Al4CuCo2Ru (I4/mmm) | PBEsol+DMFT | linear specific heat coefficient γ 8.200 mJ/(mol K²)
CuCo2 (I4/mmm) | PBEsol+DMFT | linear specific heat coefficient γ 48.75 mJ/(mol K²)
IrCuBr6 (C2/m), constrained to the CuIrCl6 lattice | PBEsol+DMFT | linear specific heat coefficient γ 15.632 mJ/(mol K²)
CoIr(10-11) surface (R-3m), film thickness 9.1 Å | PBEsol+DMFT (remark: doubtful: the cells may differ in a second way, such as a distortion that only some of them made, so their differences needn't come from the stated change) | linear specific heat coefficient γ 26.10 mJ/(mol K²)
Hg2Cu2SF6 (Fd-3m) | DFT-r2SCAN | E above hull 7 meV atom⁻¹ | cohesive energy Ec 3.04 eV atom⁻¹ | DOS at EF 0.29 per eV per atom | unenhanced Sommerfeld coefficient γ 7.5 mJ/(mol K²) | calculated density 7.23 g/cm3 | E_form (SOC) -1.503 eV atom⁻¹
SnAuS2 (R-3m) | r²SCAN+rVV10 | E above hull 174 meV atom⁻¹ | cohesive energy Ec 3.58 eV atom⁻¹ | DOS at EF 0.43 per eV per atom | unenhanced Sommerfeld coefficient γ 4.04 mJ/(mol K²) | calculated density 6.21 g/cm3 | E_form (SOC) -0.203 eV atom⁻¹
Co21MnMoB6 (F-43m) | DFT-r2SCAN | E above hull 35 meV atom⁻¹ | cohesive energy Ec 5.13 eV atom⁻¹ | DOS at EF 0.68 per eV per atom | unenhanced Sommerfeld coefficient γ 46.7 mJ/(mol K²) | calculated density 8.56 g/cm3
IrScGe (Pnma), element: Ge | a learned potential, harmonic, at constant volume, on a structure that the potential relaxed and DFT didn't | harmonic phonon heat capacity at 298 K calculated with a machine-learned potential 69.3 J/(mol K)
amorphous Ni64Al20P16 (at.%) | DFT-r2SCAN (remark: a learned potential made the glass) | electronic density of states at the Fermi energy 0.47 per eV per atom | bare linear-in-T coefficient of the electronic specific heat 1.3 ×10⁻⁴ k_B/K per atom
Ni5Pr (P6/mmm), (0001) plane strained biaxially by +0.8% | PBEsol+DMFT | linear specific heat coefficient γ 36.846 mJ/(mol K²) [expt.: unstrained Ni5Pr (hexagonal, P6/mmm): Sommerfeld coefficient = 40.02 mJ/(mol K²)]
Rh2Co3La (Cmmm) | PBEsol+DMFT | linear specific heat coefficient γ 76.20 mJ/(mol K²)
Ti6C3O2 (C2/m) | PBEsol+DMFT | linear specific heat coefficient γ 10.19 mJ/(mol K²)
HfPt2Ga2 (Pmmn) | DFT-r2SCAN | E above hull 90 meV atom⁻¹ | cohesive energy Ec 5.52 eV atom⁻¹ | DOS at EF 0.42 per eV per atom | unenhanced Sommerfeld coefficient γ 4.90 mJ/(mol K²) | calculated density 13.17 g/cm3 | E_form (SOC) -0.829 eV atom⁻¹
AlLa2CaO (P4/mmm) | DFT-r2SCAN | E above hull 46 meV atom⁻¹ | cohesive energy Ec 4.71 eV atom⁻¹ | DOS at EF 0.46 per eV per atom | unenhanced Sommerfeld coefficient γ 5.45 mJ/(mol K²) | calculated density 4.88 g/cm3
C8H4Cl2CuN2S4 (C2/m) | r²SCAN+rVV10 | E above hull 301 meV atom⁻¹ | cohesive energy Ec 4.72 eV atom⁻¹ | DOS at EF 0.21 per eV per atom | unenhanced Sommerfeld coefficient γ 10.3 mJ/(mol K²) | calculated density 2.22 g/cm3
FeMnY2Ge2C (Cm) | DFT-r2SCAN | E above hull 15 meV atom⁻¹ | cohesive energy Ec 5.11 eV atom⁻¹ | DOS at EF 0.41 per eV per atom | unenhanced Sommerfeld coefficient γ 6.72 mJ/(mol K²) | calculated density 6.26 g/cm3
vanadyl molybdate(010) surface (VMoO5) (Cm), film thickness 5.6 Å | PBEsol+DMFT | linear specific heat coefficient γ 7.441 mJ/(mol K²)
Ti3ZnIn (C2/m) | DFT-r2SCAN | E above hull 72 meV atom⁻¹ | cohesive energy Ec 3.76 eV atom⁻¹ | DOS at EF 0.62 per eV per atom | unenhanced Sommerfeld coefficient γ 7.30 mJ/(mol K²) | calculated density 6.17 g/cm3
HfFe6P4 (P-6m2) | DFT-r2SCAN | E above hull 40 meV atom⁻¹ | cohesive energy Ec 4.86 eV atom⁻¹ | DOS at EF 0.18 per eV per atom | unenhanced Sommerfeld coefficient γ 4.8 mJ/(mol K²) | calculated density 8.15 g/cm3 | E_form (SOC) -0.510 eV atom⁻¹
Ag4Mg8Ba (I4/mmm) | DFT-r2SCAN | E above hull 37 meV atom⁻¹ | cohesive energy Ec 2.23 eV atom⁻¹ | DOS at EF 0.54 per eV per atom | unenhanced Sommerfeld coefficient γ 16.5 mJ/(mol K²) | calculated density 4.41 g/cm3
Ti3SbO2 (P-3m1), external pressure of 12 GPa | PBEsol+DMFT | linear specific heat coefficient γ 17.058 mJ/(mol K²)
Zn2Ba2SbAsF2 (P4mm) | DFT-r2SCAN | constant-volume heat capacity (Cv, 50 K) 77.6 J/(mol K) | constant-volume heat capacity (Cv, 100 K) 142.4 J/(mol K) | constant-volume heat capacity (Cv, 200 K) 180.8 J/(mol K) | constant-volume heat capacity (Cv, 298 K) 191.2 J/(mol K) | constant-volume heat capacity (Cv, 600 K) 197.6 J/(mol K) | constant-volume heat capacity (Cv, 1000 K) 198.4 J/(mol K)
ordered Hf0.5Ti0.5P (P6_3mc) | DFT-r2SCAN | E above hull 5 meV atom⁻¹ | cohesive energy Ec 5.83 eV atom⁻¹ | DOS at EF 0.34 per eV per atom | unenhanced Sommerfeld coefficient γ 1.58 mJ/(mol K²) | calculated density 7.15 g/cm3 | E_form (SOC) -1.370 eV atom⁻¹
CrB-type titanium monoboride (TiB) | PBEsol+DMFT | linear specific heat coefficient γ 2.698 mJ/(mol K²) [expt.: TiB (Pnma): Sommerfeld coefficient = 2.96 mJ/(mol K²)]